Compound	Space group	Functional	Remark	Result
CaMg15Ge16AsN31	P1	DFT-r2SCAN	-	unit-cell volume (Z = 1) 778.9 Å³; volume per atom 12.17 Å³
Ga5N2As3	R3m	r2SCAN-L	-	volume of the unit cell (hexagonal axes, 30 atoms) 544.0 Å³
TlInTi2S6	Pmm2	PET-OMat-S (machine-learned potential)	doubtful: it relaxed to a cell whose proportions differ from the given one's by over 8%	unit cell volume (10 atoms) 266.8 Å³; volume per atom 26.68 Å³
Al2Te3	Cc	r2SCAN+D3(BJ)	-	conventional cell volume (Z = 4) 633.2 Å³; volume per atom 31.66 Å³
normal spinel MgAl2O4	-	PET-OMat-S (machine-learned potential)	-	unit cell volume 545.7 Å³; number of formula units Z 8
GaPO4	I-4	DFT (LDA)	-	volume of the conventional unit cell (12 atoms) 159.0 Å³
La3SbS3	Cc	DFT-r2SCAN	-	conventional cell volume 741.2 Å³; number of atoms in the cell 28
Sr4Zr3SnO12	P4/m	DFT-PBE	-	cell volume V (20 atoms) 281.0 Å³
CoNiGeSi	Pmc21	DFT-r2SCAN	-	unit cell volume (Z = 2) 99.19 Å³; volume per atom 12.40 Å³
ScAlN2	C2/m	DFT-PBE	-	cell volume 243.3 Å³; number of atoms in the cell 24
MgCd4S4Se	I-4m2	PET-OMAD-S (machine-learned potential)	-	volume of the conventional unit cell 498.2 Å³; number of atoms in the cell 20
FeTiSnO6	P2/m	r2SCAN+U+rVV10	-	conventional cell volume 835.9 Å³; number of formula units Z 8; volume per atom 11.61 Å³
ZnBeSe2	I-42d	r2SCAN+D3(BJ)-ATM	-	unit cell volume 312.3 Å³; number of formula units Z 4
4H-SnS2	-	DFT (LDA)	-	volume of the conventional unit cell 130.4 Å³; number of formula units Z 2
LaRuGe	P4/nmm	r2SCAN+rVV10	-	volume of the unit cell (6 atoms) 131.0 Å³
C24H14N2O2S2	P21/c	HSE06+D3	-	cell volume (Z = 2) 918.0 Å³